Simulation summary

| Compound | Symmetry | Theory | Result |
|---|---|---|---|
| orthorhombic RbI$_3$ | #62 | r2SCAN+rVV10 and r2SCAN | hole Frohlich coupling 5.76; mean longitudinal polar phonon 12 meV |
| CuAlZrS4 | Imma | DFT (r2SCAN) | rms displacement along one axis at 0 K (Cu) 0.051 Å; rms displacement along one axis at 0 K (Al) 0.056 Å; rms displacement along one axis at 0 K (Zr) 0.043 Å; rms displacement along one axis at 0 K (S) 0.050 Å |